DFT results

When BaCaGeS₄ (space group P2₁/m, No. 11) is calculated with r2SCAN+rVV10, the energy spacing of the two uppermost valence bands is 0.18 eV.
When C8H12N2O8Zn (space group P21/c) is calculated with r2SCAN+rVV10, the magnitude of C_Q(Zn) is 1.77 MHz and the max. NQR freq. (Zn) is 0.499 MHz.
When Ca₃Y₂NpN₆ (space group C2/m, No. 12) is calculated with r2SCAN meta-GGA, the hull distance is 0.0 meV per atom, the energy of cohesion is 5.59 eV per atom, the crystallographic density D_x is 5.85 g/cc and the formation energy with SOC is -1.641 eV per atom.
We ran r2SCAN meta-GGA on La₅Sc₄Ag₄ (space group I4/m, No. 87) and found that its average Bader volume of La is 29.2 Å³, its average Bader volume of Sc is 18.0 Å³ and its average Bader volume of Ag is 36.1 Å³.
We ran r2SCAN meta-GGA on La₂Fe₂Al (space group P4/mbm, No. 127) and found that its Al 3p PDOS per atom integrated over occupied states is 2.3 and its DOS-weighted average of E − E_F over occupied Al 3p states is -1.84 eV.
When Y3RhAu2Zn3 (space group P-62m) is calculated with r2SCAN meta-GGA, the Y 4d PDOS per atom integrated over occupied states is 2.3, the DOS-weighted average of E − E_F over occupied Y 4d states is -2.53 eV, the Rh 4d PDOS per atom integrated over occupied states is 8.7, the DOS-weighted average of E − E_F over occupied Rh 4d states is -2.36 eV, the Au 5d PDOS per atom integrated over occupied states is 9.6 and the DOS-weighted average of E − E_F over occupied Au 5d states is -5.38 eV.
We ran MACE-MPA-0 (machine-learned potential) on PbTe₂ (space group I4/mcm, No. 140) and found that its mean atomic volume is 34.5 Å^3/atom.
We ran r2SCAN+rVV10 on C₁₅H₁₄BrNO₃ (space group P-1, No. 2) and found that its magnitude of C_Q(Br) is 560 MHz and its max. NQR freq. (Br) is 280 MHz.
We ran r2SCAN meta-GGA on LaY₂InC (space group P4/mmm, No. 123) and found that its bulk modulus K is 72 GPa.
We ran rev-vdW-DF2 on PtTaF6 (space group C2/m) (-3.6% biaxial strain in the (100) plane) and found that its mean atomic volume is 15.0 Å^3/atom.
When holes in ZnGaAlTe₂Se₂ (space group P1, No. 1) is calculated with HSE06 + SOC, the peak τ-scaled power factor σS²/τ at 300 K is 7.0 ×10¹⁰ W/(m K² s), the peak τ-scaled power factor σS²/τ at 600 K is 23 ×10¹⁰ W/(m K² s) and the peak τ-scaled power factor σS²/τ at 900 K is 39 ×10¹⁰ W/(m K² s).
We ran HSE06 hybrid DFT on Ta₂NbAsP₂ (space group Amm2, No. 38) (-3% uniaxial strain along [001], other dimensions held) and found that its lowest optical phonon frequency at Γ (imaginary shown as negative) is 145.2 cm^-1.
When the (010) facet of Cu₃V₂O₈ (space group P2₁/c, No. 14) (top layer O (out of CuO), then Cu (out of CuO), O, V, CuO₄, V, O and CuO) is calculated with r2SCAN meta-GGA, the shift of the outer O atoms toward the vacuum, relative to the slab midplane is 0.07 Å.
We ran MACE-MPA-0 (machine-learned potential) on ZrCo₃Ge₂Si₂ (space group Pm, No. 6) (remark: without LO-TO splitting) and found that its highest Γ-point phonon frequency is 381 cm^-1.
When Rb₂Y₂NpSe₆ (space group C2/m, No. 12) is calculated with r2SCAN+rVV10, the hull distance is 11 meV per atom, the energy of cohesion is 4.78 eV per atom, the crystallographic density D_x is 4.90 g/cc and the formation energy with SOC is -1.919 eV per atom.
When Ca6Bi3O (space group Cmc21) is calculated with r2SCAN+rVV10, the E_f is -1.35 eV per atom.
We ran r2SCAN meta-GGA on ZnAl₄As₄Se (space group Pmn2₁, No. 31) and found that its mean atomic volume is 22.8 Å^3/atom.
When In₂S₅ (space group Cc, No. 9) is calculated with r2SCAN + SOC, the intrinsic Seebeck coefficient at 900 K with DOS scattering is -788 μV K⁻¹.
We ran r2SCAN+rVV10 shifted to the HSE06 gap on Cd4AsTe2I (space group I-42m) and found that its computed absorption threshold measured from the band-gap energy is 0.05 eV, its E_onset (direct absorption, α = 10/μm) is 2.71 eV, its optical absorption coefficient for vertical transitions at a wavelength of 589 nm is 5.3 per μm and its ideal solar conversion efficiency of a 0.5 micron thick PV cell without phonon-assisted absorption is 29.6 %.
We ran r2SCAN+rVV10 on amorphous In₁₅As₄₅Se₄₀ (at.%) (remark: a learned potential made the glass; this method failed its lab check; its conductivities tend to be low) and found that its Allen-Feldman thermal conductivity at 300 K is 0.164 W/(m·K) and its 300 K thermal diffusivity is 0.115 mm²/s.
We ran r2SCAN with HSE06 band edges on F_O in Lu₂O₂(O₂) (space group C2/m, No. 12) (site 4i at 0.15 0 0.85) and found that its (+1/−1) defect level above the top of the valence band is 1.85 eV and its (+1/−1) defect level below the bottom of the conduction band is 4.08 eV.
We ran r2SCAN+rVV10 on GeAs (space group R3m, No. 160) and found that its electronic density of states at the Fermi level N(E_F) is 0.022 per eV per atom.
When n-type conduction in gamma-SeO₂ is calculated with HSE06 + SOC, the Seebeck coefficient S at T = 600 K and doping concentration 1e+18 cm⁻³ is -647 μV K⁻¹, the Seebeck coefficient S at T = 600 K and doping concentration 1e+19 cm⁻³ is -449 μV K⁻¹, the Seebeck coefficient S at T = 600 K and doping concentration 1e+20 cm⁻³ is -253 μV K⁻¹ and the Seebeck coefficient S at T = 600 K and doping concentration 1e+21 cm⁻³ is -86 μV K⁻¹.
When the (100) facet of V₂HfMoO₈ (space group Cmm2, No. 35) (9.8 Å film) is calculated with GGA-PBEsol, the work function φ is 4.97 eV.
When Sc₂Au₃In₂ (space group R-3m, No. 166) is calculated with HSE06 hybrid DFT, the E_f is -0.57 eV per atom.
We ran r2SCAN+rVV10 on MnTe (space group Pnma) and found that its Mn 3d PDOS per atom integrated over occupied states is 5.4, its DOS-weighted average of E − E_VBM over occupied Mn 3d states is -2.87 eV, its Te 5s PDOS per atom integrated over occupied states is 1.8, its DOS-weighted average of E − E_VBM over occupied Te 5s states is -10.73 eV, its Te 5p PDOS per atom integrated over occupied states is 4.9 and its DOS-weighted average of E − E_VBM over occupied Te 5p states is -2.22 eV.
We ran r2SCAN + SOC on Zr2ON2 (space group P1) and found that its r2SCAN gap with SOC is 2.05 eV.
We ran r2SCAN+rVV10 shifted to the HSE06 gap on RbTlH₂Cl₄ (space group I422, No. 97) and found that its E_onset (direct absorption, α = 1/μm) is 5.29 eV, its computed absorption threshold measured from the band-gap energy is 0.19 eV, its E_onset (direct absorption, α = 10/μm) is 5.59 eV, its optical absorption coefficient for vertical transitions at a wavelength of 589 nm is 0.00 per μm and its ideal solar conversion efficiency of a 0.5 micron thick PV cell without phonon-assisted absorption is 0.0 %.
When Lu₃Ir₂Hg (space group P4/mmm, No. 123) is calculated with r2SCAN meta-GGA, the DOS at E_F with SOC is 0.44 per eV per atom.
We ran r2SCAN meta-GGA on Cu₂ScSe₃ (space group C2/m, No. 12) and found that its G-modulus is 20.4 GPa, its Young's modulus is 53.4 GPa, its Poisson ratio is 0.31, its crystallographic density D_x is 5.40 g/cc, its bulk modulus B is 44.5 GPa and its universal anisotropy factor A_U is 0.58.
We ran GGA-PBEsol on BaScTe₂F (space group P4/mmm, No. 123) and found that its E_f is -2.14 eV per atom.
When AlSiP (space group P3m1, No. 156) (-4.5% uniaxial strain along [0001]) is calculated with PET-OMAD-S (machine-learned potential), the total energy per atom referenced to zero strain is 18.38 meV per atom and the uniaxial stress (tension positive) is -6.352 GPa.